First-principles data

Au2Ga [P6_3/mmc, no. 194] by GGA-PBEsol -> conventional cell volume 101.2 Å³, number of atoms in the cell 6
C3Hf2N2NbZr2 [Imm2, no. 44] by r²SCAN -> conventional cell volume (20 atoms) 241.5 Å³, volume per atom 12.07 Å³
Pt2S3Se3Ti [P3m1, no. 156] by rVV10 -> conventional cell volume 187.9 Å³, number of atoms in the cell 9
Pt17Te31 [P3m1, no. 156] by r²SCAN+rVV10 -> conventional cell volume (Z = 1) 1170 Å³
delta′-NNb [P6_3/mmc, no. 194] by GGA-PBEsol -> conventional cell volume (Z = 2) 41.69 Å³
In6S7 [P21/m] by HSE -> conventional cell volume (Z = 2) 610.7 Å³
Al2GaP3 [P31m, no. 157] by GGA-PBEsol -> conventional cell volume (Z = 2) 244.2 Å³
BeCaO5Y2 [Pna2_1, no. 33] by r²SCAN -> conventional cell volume (36 atoms) 401.4 Å³